Sr<sub>2</sub>RuO<sub>6</sub>I [P4/nmm] by DFT (r2SCAN) → crystal density 5.23 g/cm³, signed distance to the hull of all other phases (positive above) 297 meV per atom, E<sub>coh</sub> 4.41 eV atom⁻¹, DOS(E<sub>F</sub>) 0.09 per eV per atom